DFT results

| Compound | Space group | System | Theory | Remark | Result |
|---|---|---|---|---|---|
| Ag2ClBr | Fmm2 | - | DFT-r2SCAN | - | cell volume per atom 31.4 Å³/atom |
| NiIr₃Zn₄ | I4/mmm, tetragonal | - | DFT-r2SCAN | - | unscreened plasma energy of the conduction electrons 6.22 eV; lowest unscreened intraband plasma energy over electric-field directions 5.55 eV; energy of the lowest-lying plasmon 19.64 eV; plasmonic quality factor −ε_1/ε_2 at 633 nm 0.23; fraction of incident sunlight absorbed by an opaque specimen 36 %; visible light transmission (VLT) through a 10 nm film 29 % |
| strontium cobalt vanadate | I4₁cd, tetragonal | - | r2SCAN+U | - | G-modulus 45.3 GPa; E-modulus 117 GPa; Poisson coefficient 0.29; density 4.55 g/cm^3; bulk modulus −V(∂P/∂V) 93.9 GPa; universal anisotropy index A^U 0.02 |
| vertical SnSe₂/antimonene heterostructure of monolayers | - | - | r2SCAN+rVV10 | unreliable, as it has next to no gap | adhesion energy 12.8 meV/Å^2; interface spacing 3.60 Å; interfacial dipole 0.504 eV |
| amorphous HfAl2O5 | - | interstitial N, mean over sites, Fermi level at the valence band's top, against N2 molecules | DFT-r2SCAN | the same calculation in HSE06 failed its lab check; a learned potential made the glass | defect formation energy (q = +1) 2.70 eV; defect formation energy (q = 0) 3.74 eV; defect formation energy (q = -1) 5.32 eV; defect formation energy (q = -2) 7.87 eV; defect formation energy (q = -3) 9.96 eV |
| Ti₂Ni₂InSb | I4̄2d, tetragonal | - | HSE06 + SOC | - | intrinsic Seebeck coefficient along the a axis at 300 K -387 uV/K; intrinsic Seebeck coefficient along the a axis at 600 K -186 uV/K; intrinsic Seebeck coefficient along the a axis at 900 K -145 uV/K; undoped c-axis Seebeck coefficient at 300 K -345 uV/K; undoped c-axis Seebeck coefficient at 600 K -237 uV/K; undoped c-axis Seebeck coefficient at 900 K -194 uV/K |
| Al₄BNP₄ | R3m, rhombohedral | - | DFT-PBEsol | - | hole effective mass (harmonic mean over directions) 0.391 m_0 |
| Sc₄GaSe₂S | P2/m, monoclinic | - | DFT-r2SCAN | - | electronic DOS at the Fermi energy 0.41 per eV per atom |